DFT results

C9H8N4O2S (P-1, no. 2) by r2SCAN+rVV10 shifted to the HSE06 gap => refractive index at 589 nm in a direction 45° from the a axis 1.74, refractive index n for 589 nm light polarised at 14° to the c axis 1.93, index of refraction at 42° to the b-axis for a wavelength of 589 nm 2.11
Sb (0001) on TaN-terminated Ta2N (10−11) (ε-Fe2N structure) by r2SCAN+rVV10 => interfacial work of separation 1.39 J/m², metal–substrate work of adhesion Wa (not exceeding 2σ_metal) 0.60 J/m², contact angle (CA) 0 °, interfacial separation 1.93 Å